r²SCAN run on MgZnAl2Sb2Te2 in No. 156 finished: magnetic moment per formula unit = 0.00 μB
LDA run on CuSiSO2 in No. 26 finished: magnetic moment per formula unit = 0.00 μB
r²SCAN run on BaHfWO6 in Pna21 finished: magnetic moment per formula unit = 0.00 μB
r2SCAN+rVV10 run on Hg9Se in No. 166 finished: magnetic moment per formula unit = 0.00 μB
r²SCAN run on Nb3W3Mo3MnFe2 in No. 44 (remark: doubtful; another spin order may be lower) finished: magnetic moment per formula unit = 2.96 μB
PBEsol+SOC run on MnCo2Al5 in No. 139 (remark: another spin order may be lower) finished: magnetic moment per formula unit = 1.87 μB
r²SCAN run on Li7Ba3Au2 in No. 164 finished: magnetic moment per formula unit = 0.00 μB
r2SCAN+rVV10 run on CsTh2Sb3 in No. 11 finished: magnetic moment per formula unit = 0.00 μB
GGA-PBEsol run on FePtNi4 in No. 12 finished: magnetic moment per formula unit = 5.63 μB
r2SCAN+rVV10 run on RuTeS in P21/c finished: magnetic moment per formula unit = 0.00 μB
r²SCAN run on GdYBi2 in No. 166 (remark: another spin order may be lower) finished: magnetic moment per formula unit = 7.01 μB
r2SCAN+rVV10 run on LaHf3As4 in No. 164 finished: magnetic moment per formula unit = 0.00 μB
r2SCAN+D4 run on AuOBr in No. 14 finished: magnetic moment per formula unit = 0.00 μB
GGA-PBEsol run on MnFe2Pd3 in No. 47 (remark: another spin order may be lower) finished: magnetic moment per formula unit = 10.61 μB
r²SCAN run on Li2SrZn2Ge2 in No. 166 finished: magnetic moment per formula unit = 0.00 μB
MVS run on FeCo3 in No. 187 finished: magnetic moment per formula unit = 7.87 μB